Simulation summary

Crystal  Space group  Theory  Remark  Result
GeSc2Te4  I-4m2  PBEsol  -  unit-cell volume (Z = 2) 391.1 Å³
chalcopyrite SnZnAs2  I-42d  PBEsol  -  unit-cell volume 401.3 Å³; number of atoms in the cell 16; volume per atom 25.08 Å³
In3Al2As2Bi3  Imm2  r2SCAN  -  unit-cell volume (20 atoms) 635.2 Å³
W4N3  Cmmm  PBEsol  -  unit-cell volume (Z = 2) 153.0 Å³
PtPbS  P2_13  HSE06+D3  -  unit-cell volume (12 atoms) 232.1 Å³; volume per atom 19.34 Å³
Pd4Fe  R-3m  PBE  -  unit-cell volume (hexagonal axes) 222.2 Å³; number of atoms in the cell 15; volume per atom 14.81 Å³
AgAcOS  P4/nmm  HSE06  -  unit-cell volume (8 atoms) 160.5 Å³
WTa  Fd-3m  r2SCAN  -  unit-cell volume 269.1 Å³; number of atoms in the cell 16
FrNa2I2Br  Cm  PET-MAD-S 1.6 (machine-learned potential)  -  unit-cell volume (Z = 4) 926.9 Å³
Bi4Cd3MgCu4  P-43m  r2SCAN  -  unit-cell volume (12 atoms) 268.1 Å³; volume per atom 22.34 Å³
vacancy-ordered double perovskite Cs2PbCl6  Fm-3m  MACE-MPA-0 (machine-learned potential)  -  unit-cell volume (36 atoms) 1311 Å³
Pt2Pd  P-3m1  PBE  -  unit-cell volume (3 atoms) 46.47 Å³
V2Ni  Fm-3m  MACE-MPA-0 (machine-learned potential)  -  unit-cell volume 175.2 Å³; number of atoms in the cell 12; volume per atom 14.60 Å³
Ni2CoCa2  C2/m  r2SCAN  not the ground state  unit-cell volume 183.2 Å³; number of formula units Z 2
Ni2GeO4  Fd-3m  r2SCAN  -  unit-cell volume (Z = 8) 556.1 Å³
GaBNP  P3m1  PBEsol  -  unit-cell volume (4 atoms) 46.81 Å³
trigonal ZrLi2F6  -  BEEF-vdW  -  unit-cell volume 106.4 Å³; number of atoms in the cell 9
Mg2H2O3  P-3m1  LDA  -  unit-cell volume (7 atoms) 55.91 Å³
Hf2Ti2C3  C2/m  r2SCAN+rVV10  -  unit-cell volume (Z = 2) 181.0 Å³; volume per atom 12.93 Å³
AlGaInYN4  Pm  MS-PBEl  -  unit-cell volume 109.7 Å³; number of formula units Z 1
Ta6V2HfC6  Immm  PET-MAD-S 1.6 (machine-learned potential)  -  unit-cell volume 376.0 Å³; number of formula units Z 2
rock-salt TbN  -  HSE06+D3  -  unit-cell volume 115.5 Å³; number of formula units Z 4
InYN2  R-3m  PW91  -  unit-cell volume (hexagonal axes) 167.6 Å³; number of formula units Z 3
CdZnSe2  P3m1  r2SCAN  -  unit-cell volume 102.8 Å³; number of formula units Z 1; volume per atom 25.71 Å³